Calculated properties

r²SCAN run on AlBP2 [Pmn21, #31], ε_[001] = +0.8%, uniaxial finished: longest P–neighbour distance in the first coordination sphere = 2.085 Å, average Poisson strain = -0.102 %